DFT results

Compound & Space group & Method & Remark & Result \\
\hline
monoclinic Cs$_2$CrPS$_5$ & P2$_1$/m & r2SCAN+rVV10 & - & total moment μ$_{tot}$ 0.00 μB per formula unit \\
tetragonal LiMnP & P4/nmm & r²SCAN & - & magnetic moment 0.00 μB/formula unit \\
tetragonal MnAuF$_3$ & P4mm & r2SCAN+U & the magnetic order is undecided & net moment 4.03 μB/formula unit \\
monoclinic Gd$_2$O$_2$(OH)Cl & Pm & r²SCAN & - & net moment per formula unit 0.00 μB \\
cubic MnRh$_2$P & Fm-3m & r²SCAN & the magnetic order is undecided & total spin moment 5.91 μB/formula unit \\
monoclinic Hg$_3$F$_7$ & C2/m & r²SCAN & - & total spin moment 0.00 μB/formula unit \\
RbYNiCl6 & P312 & r2SCAN+U+rVV10 & - & total magnetic moment per formula unit 2.00 μB \\
rhombohedral CuBe$_4$CoO$_6$ & R3m & r2SCAN+U & - & total magnetic moment 0.00 μB/formula unit \\